Simulation summary

Formula; Symmetry; Functional; Remark; Result
tetragonal CALGO (CaGdAlO4); I4mm, No. 107; DFT (r2SCAN); -; total magnetic moment 0.00 μB/formula unit
cubic Cu3Nd3Sb4; I-43d, No. 220; r2SCAN+rVV10; 4f moments left out; magnetic moment 0.00 μB/formula unit
tetragonal lithium thiogallate (LiGaS2); I-42d, No. 122; r2SCANh; -; net magnetic moment 0.00 μB per formula unit
rhombohedral La2SeF4; R-3m, No. 166; DFT (r2SCAN); -; net magnetic moment 0.00 μB per formula unit
triclinic TlI2; P-1, No. 2; r2SCAN+rVV10; -; magnetic moment 0.00 μB/formula unit
cubic Na3TeF; Pm-3m, No. 221; hybrid DFT (HSE06); -; total spin moment 0.00 μB per formula unit
tetragonal Cd4ZrMg3; P4/mmm, No. 123; r2SCAN+rVV10; -; total magnetic moment per formula unit 0.00 μB
orthorhombic Gd2LiRbS4; Cmcm, No. 63; r2SCAN+rVV10; -; net moment per formula unit 0.00 μB
tetragonal PtW; P4/mmm, No. 123; DFT (PBE); -; total spin moment per formula unit 0.00 μB
rhombohedral TiBa2PoO6; R3m, No. 160; hybrid DFT (HSE06); -; total spin moment per formula unit 0.00 μB
cubic Sn13Ge4; Fd-3m, No. 227; DFT (r2SCAN); -; magnetic moment 0.00 μB/formula unit
Y6RuSb2; P-62m; r2SCAN+rVV10; -; net magnetic moment 1.00 μB/formula unit
CAsOF7; Cm; rev-vdW-DF2; -; total magnetic moment per formula unit 0.00 μB
4H-CdTe; P63mc; DFT (r2SCAN); -; total magnetic moment per formula unit 0.00 μB
rhombohedral VMgLiO4; R-3, No. 148; r2SCAN+U; -; net moment per formula unit 0.00 μB
trigonal Ni2PtCu3; P3m1, No. 156; HSEsol; another spin order may be lower; magnetic moment per formula unit 1.85 μB